First-principles data

Task: estimate the r²SCAN result for a (10-11)-oriented AlB2-type HfB2 surface in P6/mmm, no. 191 (remark: on (10−11), next to B and Hf, at a higher saddle than the lowest, with the bond at 1.29 Å).
Answer: r2SCAN transition-state energy for N2 dissociation 0.233 eV

Task: estimate the r²SCAN result for the (20-21) surface of Sc6In2O in P-3m1 (remark: on (20−21), next to Sc, at a higher saddle than the lowest, with the bond at 1.35 Å).
Answer: r2SCAN transition-state energy for N2 dissociation -1.359 eV